When Ge diffusing interstitially in GaAs (zinc-blende, doubly positive) is calculated with r²SCAN, the migration barrier (in all three dimensions) is 1.35 eV.
We ran RPA+ on r2SCAN's orbitals on Br diffusing interstitially in HfO2 (polar orthorhombic, singly negative) (remark: In r2SCAN a form with the displaced host atom further from the guest, or the host further rearranged, lies up to 0.3 eV below the lowest compact form; this method missed its lab check) and found that its migration barrier (along [0 0 1]) is 1.14 eV.
When Ru diffusing interstitially in InP (zinc-blende, singly positive, unpaired electrons: 3) is calculated with HSE (remark: The search reached its limit of time before it had tried every likely hop, so a lower path is likelier than usual), the migration barrier (in all three dimensions) is 0.58 eV.
We ran HSE on F diffusing interstitially in ZnS (zinc-blende, singly negative) (remark: this method missed its lab check) and found that its migration barrier (in all three dimensions) is 1.31 eV.
We ran HSE on He diffusing interstitially in SiC (F-43m) (3C, net charge 0) and found that its migration barrier (in all three dimensions) is 1.57 eV.
When Cu migration by the interstitial mechanism in In2O3 (bixbyite, charge +2, unpaired electrons: 1) is calculated with RPA+ on HSE06's orbitals (remark: this method missed its lab check), the migration barrier (in all three dimensions) is 0.36 eV.
We ran RPA+ on HSE06's orbitals on Ti diffusing interstitially in WS2 (bulk 2H, singly positive, unpaired electrons: 3) (remark: The program warned of gap_may_close; this method missed its lab check) and found that its migration barrier (within the (0 0 1) plane) is 0.92 eV.
When Ru diffusing interstitially in AlN (wurtzite, doubly positive) is calculated with CCSD(T) embedded in RPA+ (remark: this method missed its lab check), the migration barrier (within the (0 0 1) plane) is 3.55 eV.
We ran r²SCAN on O-vacancy-assisted migration of O-site S in ZnO (wurtzite, doubly positive) (remark: this method missed its lab check) and found that its migration barrier (within the (0 0 1) plane) is 1.52 eV.
We ran HSE on Na migration by the interstitial mechanism in TiO2 (I41/amd) (anatase, charge +1) and found that its migration barrier (in all three dimensions) is 0.49 eV.
When Fe migration by the interstitial mechanism in AlAs (zinc-blende, charge 0, unpaired electrons: 2) is calculated with HSE, the migration barrier (in all three dimensions) is 0.65 eV.
We ran CCSD(T) embedded in RPA+ on Li diffusing interstitially in BAs (zinc-blende, singly positive) (remark: The region's orbitals weren't clearly set apart from the rest in both structures, so the two regions may not be alike; this method missed its lab check) and found that its migration barrier (in all three dimensions) is 1.40 eV.
When Ir vacancy hopping in Sc2Ir5Ge (Pbam) (path: the easiest) is calculated with r2SCAN on a learned potential's paths, the migration barrier is 2.18 eV.
When Al diffusing interstitially in Ta4AlC3 MAX phase (path: the easiest) is calculated with r2SCAN on a learned potential's paths, the migration barrier is 0.00 eV.
When O-vacancy-assisted migration of O-site Cl in Y2O3 (Ia-3) (bixbyite, triply positive) is calculated with HSE, the migration barrier (in all three dimensions) is 1.75 eV and the top of the highest hop in which the guest moves is 1.74 eV.
When B diffusing interstitially in SrTiO3 (I4/mcm) (tetragonal, triply positive) is calculated with HSE, the migration barrier (in all three dimensions) is 1.88 eV.
When Cr diffusing interstitially in GaP (zinc-blende, singly positive, unpaired electrons: 5) is calculated with RPA+ on HSE06's orbitals, the migration barrier (in all three dimensions) is 0.75 eV.
When Mg diffusing interstitially in Mg6PdO8 (Fm-3m) (ion charge: 2, path: the easiest) is calculated with HSE06 on a learned potential's paths, the migration barrier is 2.31 eV.